First-principles data

According to r²SCAN, SiO2 (P6322) has a no of 1.444 and a refractive index for light polarized along the c axis of 1.448. Measurements on SiO2 (phase not stated) find a refractive index of 1.55 (single crystal, at 488 nm, in the basal plane). Measurements on SiO2 (α-quartz, P3121) find a refractive index of 1.544 (along c, electronic long-wavelength limit, extrapolated from dispersion).